DFT results

MgZr5N6 (space group C2/m), dilute P solute by DFT-r2SCAN (remark: it replaces N; with a chemical potential of -2.79 eV for the replaced atom) → heat of solution with respect to the pure elemental solute 0.53 eV
tetragonal ThRu2Si2 (space group I4/mmm), dilute P impurity by DFT-r2SCAN (remark: it replaces Si; with a chemical potential of -1.94 eV for the replaced atom) → heat of solution with respect to the pure elemental solute -2.52 eV
orthorhombic Ti2GeSi3 (space group Pmmn), dilute point defect B_Si by DFT-r2SCAN (remark: with a chemical potential of -0.05 eV for the replaced atom) → heat of solution with respect to the pure elemental solute 0.57 eV
NiRhP (space group P4/nmm), dilute Se solute by DFT-r2SCAN (remark: it replaces P; with a chemical potential of -1.65 eV for the replaced atom) → heat of solution with respect to the pure elemental solute 0.51 eV
cubic MgPd2Sb (space group Fm-3m), dilute Mn impurity by DFT-r2SCAN (remark: it replaces Mg; with a chemical potential of -1.15 eV for the replaced atom) → heat of solution with respect to the pure elemental solute -0.53 eV
Ni3Rh3S8 (space group R-3m), dilute V solute by DFT-r2SCAN (remark: it replaces Ni; with a chemical potential of -0.58 eV for the replaced atom) → heat of solution with respect to the pure elemental solute -2.54 eV
1T-titanium diselenide, dilute S impurity by r2SCAN+rVV10 (remark: it replaces Se; with a chemical potential of -0.87 eV for the replaced atom) → heat of solution with respect to the pure elemental solute -1.17 eV
NiPt3 (space group P4/mmm), dilute Mn solute by DFT-r2SCAN (remark: it replaces Pt; with a chemical potential of -0.03 eV for the replaced atom) → heat of solution with respect to the pure elemental solute -1.62 eV
hexagonal Ta5N6 (space group P63/mcm), dilute point defect Y_Ta by DFT-r2SCAN (remark: with a chemical potential of -1.7 eV for the replaced atom) → heat of solution with respect to the pure elemental solute -3.04 eV
cubic Mn2Al3 (space group P4132), dilute Ru impurity by DFT-r2SCAN (remark: it replaces Mn; with a chemical potential of -0.49 eV for the replaced atom) → heat of solution with respect to the pure elemental solute -1.35 eV
orthorhombic BaNi2Ge2 (space group Pnma), dilute Ga impurity by DFT-r2SCAN (remark: it replaces Ge; with a chemical potential of -0.98 eV for the replaced atom) → heat of solution with respect to the pure elemental solute -0.71 eV
Ni2GeSi (space group P21/m), dilute Ru solute by DFT-r2SCAN (remark: it replaces Ni; with a chemical potential of -0.64 eV for the replaced atom) → heat of solution with respect to the pure elemental solute -0.77 eV